Computed values

Ba2MgGa2P4 [C2/m, no. 12] was studied in r²SCAN + spin-orbit coupling (remark: The undoped crystal's own electrons and holes change the coefficient by 10 μV/K or more up to 10¹⁹ per cm³ at 600 K and up to 10²⁰ at 900 K, and the second set's often at heavier doping and lower temperature too. Those values, of which some even have their sign reversed, hang on the gap, and on giving electrons and holes the same relaxation time. r2SCAN usually makes a gap too narrow. HSE06 gives these bands a gap of 0.91 eV), where its S (undoped, third-best conducting axis, 300 K) equals -354 uV/K, its S (undoped, third-best conducting axis, 600 K) equals -192 uV/K and its S (undoped, third-best conducting axis, 900 K) equals -122 uV/K.